Calculated properties

Q: What does r2SCAN+rVV10 give for TlCaYCl6 (P-31c)?
A: The unit-cell volume is 560.2 Å³ and the number of atoms in the cell is 18.

Q: What does HSE06+D3 give for dhcp lanthanum (P63/mmc)?
A: The volume of the unit cell (4 atoms) is 135.1 Å³.

Q: What does r2SCAN+rVV10 give for AcAuN (C2/m)?
A: The cell volume V is 262.9 Å³ and the number of atoms in the cell is 12.

Task: estimate the DFT (PBEsol) result for Co2Pd2Cu3 (Imm2).
Answer: volume of the unit cell (Z = 2) 170.0 Å³

Task: estimate the rev-vdW-DF2 result for Zn4Se3 (R-3m).
Answer: volume of the unit cell (hexagonal axes, 21 atoms) 412.2 Å³

Q: What does DFT (r2SCAN) give for Cu3IrIn8 (Pm-3m)?
A: The cell volume is 251.8 Å³, the number of atoms in the cell is 12 and the volume per atom is 20.98 Å³.

Task: estimate the DFT (r2SCAN) result for Ca4SnO5 (C2/m).
Answer: unit cell volume (Z = 16) 2421 Å³

Task: estimate the PET-OMAD-S (machine-learned potential) result for ordered In0.5Ga0.5Se (Pmn21).
Answer: conventional cell volume 191.8 Å³ and number of atoms in the cell 8